Computed values

r²SCAN gives tetragonal Tl4HgSmLi4 (space group P4/m) (remark: 4f moments left out) a magnetic moment of 0.00 μB/formula unit.

r²SCAN predicts that triclinic ZnSCl2 (space group P1) has a total magnetic moment of 0.00 μB per formula unit.

r²SCAN gives orthorhombic Cr3Mo2V (space group Cmmm) a net magnetic moment of 0.79 μB/formula unit.

PBEsol predicts that hexagonal Fe2LaGe (space group P63/mmc) (remark: another spin order may be lower) has a total magnetic moment per formula unit of 2.45 μB.

r²SCAN predicts that orthorhombic MnAuBa4O6 (space group Cmcm) (remark: another spin order may be lower) has a net magnetic moment of 4.00 μB per formula unit.

PBE+U predicts that orthorhombic V2NbNaO8 (space group Pmmn) has a total magnetization per formula unit of 0.00 μ_B.

HSE12s gives VIn2AlO6 (space group R3) (remark: other calculations of this phase find no net moment) a magnetic moment of 2.0 μB per formula unit.

r²SCAN+D3(BJ) gives CuSn3O4 (space group Fmm2) a total magnetic moment of 0.00 μB per formula unit.